Computed values

| formula | symmetry | functional | result |
|---|---|---|---|
| GaIn₃N₃As | P3m1, trigonal | SCAN+rVV10 | cell volume V 135.4 Å³; number of formula units Z 1; volume per atom 16.92 Å³ |
| ZnIn₂Se₄ (zinc indium selenide) | I-4, tetragonal | r2SCAN | cell volume V (Z = 2) 384.5 Å³ |
| Mn3Fe | Pm-3m | PBEsol | cell volume V 40.85 Å³; number of formula units Z 1 |
| YSc₂AlN₄ (yttrium scandium aluminum nitride) | C2, monoclinic | PBEsol | cell volume V 363.8 Å³; number of formula units Z 4 |